Computed values

Crystal & Symmetry & Theory & Absolute difference between majority- and minority-spin VBM energies [eV] & Absolute difference between majority- and minority-spin CBM energies [eV] \\
\hline
triclinic C$_{18}$H$_{30}$CoN$_{8}$O$_{10}$ & No. 2 & r2SCAN+rVV10 & 0.40 & 0.07 \\
orthorhombic yttrium vanadium sulfide (YVS$_{3}$) & No. 62 & r2SCAN & 0.50 & 0.84 \\
trigonal cesium thallium protactinium chloride (CsTlPaCl$_{6}$) & No. 163 & r2SCAN+rVV10 & 2.67 & 0.18 \\
rhombohedral silver manganese protactinium oxide (AgMn$_{2}$PaO$_{6}$) & No. 146 & r2SCAN+U & 0.46 & 1.17 \\
Eu(NH3)2(BH4)2 & Pbcn & r2SCAN+rVV10 & 4.70 & 0.11 \\
rhombohedral NiMn(PO$_{4}$)$_{2}$ & No. 146 & r2SCAN+U & 0.05 & 0.09 \\
monoclinic sodium iron chloride (Na$_{2}$Fe$_{2}$Cl$_{7}$) & No. 4 & r2SCAN+U+rVV10 & 0.86 & 2.01 \\
triclinic C$_{12}$H$_{30}$Cl$_{2}$N$_{2}$NiO$_{6}$ & No. 2 & r2SCAN+rVV10 & 0.65 & 2.00 \\
monoclinic barium tungsten fluoride (Ba$_{2}$WF$_{8}$) & No. 12 & r2SCAN+U & 2.62 & 0.97 \\
monoclinic Eu(NH$_{3}$)$_{2}$Br$_{2}$ & No. 12 & r2SCAN+rVV10 & 4.22 & 0.14 \\
monoclinic vanadium(III) oxyfluoride & No. 14 & r2SCAN+U & 2.59 & 1.41 \\
LuTiO3 & Cc & r2SCAN+U & 0.34 & 0.10 \\
orthorhombic barium zinc plutonium sulfide (Ba$_{2}$ZnPuS$_{5}$) & No. 36 & r2SCAN+rVV10 & 0.20 & 1.34 \\
monoclinic Co$_{3}$(PO$_{4}$)$_{2}$·8H$_{2}$O & No. 12 & r2SCAN+U+rVV10 & 0.40 & 0.37 \\
monoclinic radium copper chloride (Ra$_{2}$CuCl$_{6}$) & No. 14 & r2SCAN+U+rVV10 & 0.05 & 3.79 \\
C16H8Cl2N6NiO4 & P-1 & r2SCAN+rVV10 & 0.08 & 0.00 \\